Calculated properties

triclinic C₃₄H₄₂N₆NiS₄ (P-1)
functional: r²SCAN+rVV10
remark: doubtful: the cell isn't fully relaxed
cell volume: 867.7 Å³
number of atoms in the cell: 87